DFT results

Crystal; Symmetry; Theory; Result
monoclinic C15H12BrClN2O3; Cc; r2SCAN+rVV10; "nitrogen 2p occupation number per atom 3.3; occupied N 2p band centre relative to the VBM -5.47 eV; bromine 4p occupation number per atom 5.0; occupied Br 4p band centre relative to the VBM -2.63 eV; chlorine 3p occupation number per atom 5.1; occupied Cl 3p band centre relative to the VBM -3.26 eV"
monoclinic La4InTe2Se; P2/m; r2SCAN+rVV10; "lanthanum 5d occupation number per atom 2.1; mean energy of the filled lanthanum 5d states measured from the Fermi level -2.55 eV; lanthanum 4f occupation number per atom 0.1; mean energy of the filled lanthanum 4f states measured from the Fermi level -2.01 eV; indium 5s occupation number per atom 1.2; mean energy of the filled indium 5s states measured from the Fermi level -5.09 eV"
monoclinic Co2Rh3Pt4; C2/m; r2SCAN; "cobalt 3d occupation number per atom 7.5; mean energy of the filled cobalt 3d states measured from the Fermi level -2.88 eV; rhodium 4d occupation number per atom 8.2; mean energy of the filled rhodium 4d states measured from the Fermi level -2.85 eV; platinum 5d occupation number per atom 8.9; mean energy of the filled platinum 5d states measured from the Fermi level -3.71 eV"
monoclinic La3Ga2Si4; C2/m; r2SCAN; "lanthanum 5d occupation number per atom 2.2; mean energy of the filled lanthanum 5d states measured from the Fermi level -2.52 eV; lanthanum 4f occupation number per atom 0.2; mean energy of the filled lanthanum 4f states measured from the Fermi level -1.63 eV; gallium 4s occupation number per atom 1.0; mean energy of the filled gallium 4s states measured from the Fermi level -7.63 eV"